* V₅W₂Ir (space group I4/mmm, No. 139): r2SCAN meta-GGA V 3d partial density of states at the Fermi level per eV per V atom 0.41, W 5d partial density of states at the Fermi level per eV per W atom 0.24, Ir 5d partial density of states at the Fermi level per eV per Ir atom 0.14
* Cu₅Co₇ (space group P3m1, No. 156): PBEsol+SOC net magnetic moment μ 0.91 μB per atom